1. tetragonal CrF4K2 (space group #139): HSE06 narrowing of the HSE06 gap on aligning the spins 0.97 eV, HSE06 gap with parallel spins 2.82 eV